Formula	Space group	Case	Method	Result
IrSe2F	No. 12	-	r2SCAN	field gradient Vzz (Se) 31.0 ×10²¹ V/m²; field gradient's asymmetry (Se) 0.74; field gradient Vzz (F) -12.2 ×10²¹ V/m²; field gradient's asymmetry (F) 0.93
Mo2Mn5SiB2	No. 127	-	r2SCAN	mean Bader basin volume (Mo) 14.3 Å³; mean Bader basin volume (Mn) 10.3 Å³; mean Bader basin volume (Si) 14.4 Å³; mean Bader basin volume (B) 9.1 Å³
BaWTeO5F2	No. 14	electrons as charge carriers	HSE06 with spin–orbit coupling	Seebeck coefficient at 900 K (doping 1e+18 per cm³) -779 μV/K; Seebeck coefficient at 900 K (doping 1e+19 per cm³) -581 μV/K; Seebeck coefficient at 900 K (doping 1e+20 per cm³) -383 μV/K; Seebeck coefficient at 900 K (doping 1e+21 per cm³) -192 μV/K
SrBF5	Pmn21	-	r2SCAN	calculated smallest direct gap 8.783 eV
CuNiF4	No. 65	-	r2SCAN+U	electron mass (along a) 1.6 m_e; electron mass (along c) 2.6 m_e; electron mass (along b) 2.8 m_e
chalcopyrite AgGaSe2	-	electrons as charge carriers	HSE06 with spin–orbit coupling	highest power factor over relaxation time (300 K) 1.4 ×10¹⁰ W/(m K² s); highest power factor over relaxation time (600 K) 3.7 ×10¹⁰ W/(m K² s); highest power factor over relaxation time (900 K) 6.7 ×10¹⁰ W/(m K² s)
Rb2GeOSeS	No. 12	-	r2SCAN+rVV10	quadrupole coupling size (O) 5.81 MHz; highest NQR line (O) 1.57 MHz; field gradient Vzz (Se) 37.7 ×10²¹ V/m²; field gradient's asymmetry (Se) 0.12; field gradient Vzz (S) 15.8 ×10²¹ V/m²; field gradient's asymmetry (S) 0.14
La6ZnGa5	No. 71	-	r2SCAN	states at the Fermi level 0.71 per eV per atom
TaNb6Mo2	No. 12	-	r2SCAN	volume 17.4 Å³ per atom
C13H23BN2	No. 4	-	r2SCAN+rVV10	energy above hull 170 meV/atom; cohesive energy 4.46 eV/atom; density 1.25 g/cm³
Ti3NbN	No. 221	-	r2SCAN	electrons per atom (filled shells, Ti 3d) 2.7; band centre from the Fermi level (filled shells, Ti 3d) -1.73 eV; electrons per atom (filled shells, Nb 4d) 4.4; band centre from the Fermi level (filled shells, Nb 4d) -1.37 eV; electrons per atom (filled shells, N 2p) 4.2; band centre from the Fermi level (filled shells, N 2p) -5.05 eV
In2Ga3O6(AsO4)	No. 147	-	r2SCAN+rVV10	net moment 0.00 μB per atom
BaSnS3	No. 62	aluminum-for-tin substitution	HSE06	transition level above valence band (+1/-1) 0.58 eV; transition level below conduction band (+1/-1) 1.11 eV
YNiGa	No. 62	-	r2SCAN	field gradient Vzz (Ga) 5.62 ×10²¹ V/m²; field gradient's asymmetry (Ga) 0.09; quadrupole coupling size (Ga) 23.2 MHz; highest NQR line (Ga) 11.6 MHz
TaNbGe4	C2/m	-	r2SCAN	field gradient Vzz (Ta) 4.37 ×10²¹ V/m²; field gradient's asymmetry (Ta) 0.07; quadrupole coupling size (Ta) 335 MHz; highest NQR line (Ta) 71.8 MHz; field gradient Vzz (Nb) 2.17 ×10²¹ V/m²; field gradient's asymmetry (Nb) 0.06
CuAg14In	No. 38	-	r2SCAN	mean Bader charge (Cu) 0.05 e; mean Bader charge (Ag) -0.04 e; mean Bader charge (In) 0.44 e
SrCu2Ga3	No. 191	-	r2SCAN	density 6.69 g/cm³; energy above competing phases 43 meV/atom; cohesive energy 3.34 eV/atom; states at Fermi level 0.26 per eV per atom
MgZn3GaAsSe4	No. 160	-	r2SCAN	net moment 0.00 μB per atom
Cs2AgNp3S8	No. 1	-	r2SCAN+rVV10	magnetisation 0.21 T
Sc2TiIr5B2	No. 127	-	r2SCAN	shear modulus 134 GPa; Young's modulus 341 GPa
Hf3TaN	Pm-3m	-	TM	density of states within about 0.2 eV of the Fermi level 0.540 states/eV per atom
film of Fm-3m ZrO2(111) on P6_3/mmc GaS(0001)	-	-	r2SCAN+rVV10 with HSE06 band edges	valence offset (film less substrate) -1.14 eV; conduction offset (film less substrate) 1.58 eV
YCl	R-3m	-	r2SCAN	barrier to sliding 0.47 meV/Å²; barrier to sliding, at the harder gap if there are two 0.47 meV/Å²
Ti6RuZn5	No. 65	-	r2SCAN	interband ε2 (3 eV) 13; interband ε2 (5 eV) 6.0